DFT results

crystal  space group  theory  remark  ΔH$_{f}$ [eV per atom]
Ba4PbTe5  I4/mmm  BLYP  doubtful: it includes the strain energy of another functional's geometry  -1.61